DFT results

ThSi2 (I41/amd)
functional: PBEsol
magnetic moment per formula unit: 0.00 μB

Cu2 O4 Sn1 Zn1 (No. 60)
functional: r2SCAN+rVV10
magnetic moment per formula unit: 0.00 μB